Calculated properties

1. NdRh2Si2 (I4/mmm): CHGNet 0.3.0 (machine-learned potential) unit cell volume (10 atoms) 171.9 Å³
2. MgSnTe2 (P3m1): SCAN cell volume V 136.4 Å³, number of formula units Z 1
3. Ni4PdAl3 (P4/mmm): PET-OMat-S (machine-learned potential) unit cell volume (Z = 1) 98.01 Å³
4. V2Fe3Pt3 (Pmmm): r²SCAN (remark: doubtful) cell volume V 109.2 Å³, number of atoms in the cell 8
5. SrZn2GaSi (I4mm): r²SCAN unit cell volume 194.4 Å³, number of formula units Z 2
6. H2P2ZrO6 (P-3m1): PBE+D3(BJ) volume of the conventional unit cell 140.2 Å³, number of atoms in the cell 11
7. rhombohedral B4C (R-3m): DFT-LDA unit cell volume (hexagonal axes) 321.6 Å³, number of atoms in the cell 45
8. Li3AgCl4 (I-42m): OFR2 unit cell volume (16 atoms) 335.3 Å³, volume per atom 20.95 Å³
9. TiCo2In (Fm-3m): r2SCAN+rVV10 (remark: doubtful) unit cell volume (Z = 4) 219.0 Å³, volume per atom 13.69 Å³
10. TiNbAl2 (P4/mmm): DFT-LDA volume of the unit cell 62.34 Å³, number of formula units Z 1
11. La4Ti3O12 (R-3): r2SCAN+rVV10+SOC unit cell volume (hexagonal axes) 695.1 Å³, number of atoms in the cell 57
12. Mo2CrNiN (P4/mmm): GGA-PBEsol unit-cell volume (Z = 1) 60.10 Å³
13. InAl4N2P3 (R3m): GGA-PBEsol unit cell volume (hexagonal axes) 514.9 Å³, number of atoms in the cell 30
14. LaYAuPd (F-43m): rVV10 unit cell volume 399.0 Å³, number of atoms in the cell 16
15. Si4GeSn3 (P2): r²SCAN unit-cell volume (8 atoms) 203.9 Å³
16. Cd4IBr7 (Pm): r2SCAN+D3(BJ) unit cell volume 359.9 Å³, number of formula units Z 1
17. Ge3HfTi2O9 (P4mm): GGA-PBE volume of the unit cell (15 atoms) 202.4 Å³
18. Al2PAs (Cm): GFN1-xTB (tight binding) volume of the unit cell 343.2 Å³, number of atoms in the cell 16
19. Ca12N4AsP3 (Pm): GGA-PBE unit cell volume 426.3 Å³, number of formula units Z 1, volume per atom 21.32 Å³
20. CsRbCdCa2O4 (Cm): DFT-LDA unit-cell volume (Z = 2) 338.1 Å³
21. Ti2Ag (Cmcm): EAM (force field) (remark: doubtful: it relaxed to a cell whose proportions differ from the given one's by over 8%) cell volume 214.9 Å³, number of atoms in the cell 12
22. Ba2Sr2Se3Te (I4/mmm): GGA-PBEsol volume of the unit cell (16 atoms) 553.3 Å³
23. rutile-type SiO2: r²SCAN unit-cell volume 46.78 Å³, number of formula units Z 2
24. SiC (P63/mmc): r2SCAN+D3(BJ) unit cell volume (4 atoms) 32.79 Å³, volume per atom 8.197 Å³
25. ZrHfFe4 (F-43m): GGA-PBEsol unit-cell volume 327.6 Å³, number of atoms in the cell 24
26. h-ScN: PET-MAD-S 1.6 (machine-learned potential) cell volume V (Z = 2) 53.26 Å³, volume per atom 13.32 Å³
27. NaTlF4 (I41/amd): r²SCAN volume of the conventional unit cell (Z = 4) 308.9 Å³
28. Sc3Rh2In3 (P-62m): r²SCAN unit-cell volume (Z = 1) 157.9 Å³, volume per atom 19.74 Å³
29. BaMoV2O8 (P-3m1): GGA-PBEsol volume of the conventional unit cell (12 atoms) 187.7 Å³
30. TlTaS2 (P63/mmc): rev-vdW-DF2 volume of the conventional unit cell (Z = 2) 165.7 Å³
31. Rh2SnGe (P2_1/c): r²SCAN unit cell volume (16 atoms) 269.1 Å³
32. CsEuAsSe3 (P21/c): r2SCAN+rVV10 conventional cell volume (Z = 4) 741.4 Å³